Computed values

1. KYbSiS4 in P21: BLYP Yb spin magnetic moment ms 0.53 Bohr magnetons